DFT results

- BiSb7Te12 (C2/m), Te vacancy, site 8j at 0.03 0.38 0.35, in the growth that favours it most: r2SCAN+rVV10 with HSE06 band edges (remark: further charges may be stable) formation energy with Fermi level at valence band top (charge +2) 1.02 eV, formation energy with Fermi level at valence band top (charge +1) 1.32 eV, formation energy with Fermi level at valence band top (charge 0) 1.36 eV
- Pd8SnAs2 (P-1, No. 2): r2SCAN meta-GGA elastic constant (C44) 48.3 GPa, elastic constant (C55) 43.7 GPa, elastic constant (C66) 45.2 GPa, elastic constant (C14) -2.9 GPa, elastic constant (C15) -11.0 GPa, elastic constant (C16) -5.1 GPa